DFT results

At the HSE06 level, the Ti6Al2C(111) surface (Fm-3m) (18.9 Å thick film) (remark: doubtful: it includes the strain energy of another functional's geometry) shows a γ_surf of 1.8 J m-2.

At the r2SCAN level, the Li6Cd5SnSb4(132) surface (I-4) shows a γ_surf of 0.5 J m-2.

At the r2SCAN level, the (20-1) surface of V3Te4 (C2/m) (ending in Te over VTe) shows a γ_surf of 0.2 J m-2.

According to r2SCAN, the (110) facet of blue gold (AuIn2) (AuIn2-terminated, with AuIn2 beneath) has a γ_surf of 0.7 J m-2.